crystal  symmetry  functional  remark  result
ScCuSn  #216  DFT-HSE06  -  unit cell volume 239.6 Å³; number of formula units Z 4
Mn4FeCoAl6  #38  DFT-HSE06  doubtful  unit cell volume (24 atoms) 339.9 Å³; volume per atom 14.16 Å³
cassiterite (stannic oxide)  -  LAK  -  unit cell volume (6 atoms) 73.40 Å³; volume per atom 12.23 Å³
Ru3Ir  Pmm2  r²SCAN+rVV10  -  unit cell volume 54.45 Å³; number of formula units Z 1
Y4Ir7Pb6  Im-3m  r²SCAN+SOC  -  unit cell volume (Z = 2) 696.0 Å³
La2Co2O7  #82  r²SCAN+U  -  unit cell volume 561.9 Å³; number of formula units Z 4; volume per atom 12.77 Å³
MnZnTe2  Cm  MACE-MPA-0 (machine-learned potential)  -  unit cell volume (Z = 2) 251.2 Å³
nickel monosilicide (NiSi)  #225  DFT-PBE  -  unit cell volume 106.5 Å³; number of atoms in the cell 8
TlCaAgTe2  #119  r²SCAN+rVV10  -  unit cell volume (10 atoms) 324.8 Å³
LaPb2TaO6  C2/m  DFT-r2SCAN  -  unit cell volume (20 atoms) 311.2 Å³
Ac2SeTeH2  P-3m1  DFT-HSE06  -  unit cell volume (6 atoms) 140.7 Å³
MnFe2Sn3  #65  PET-OMat-S (machine-learned potential)  -  unit cell volume (Z = 2) 220.9 Å³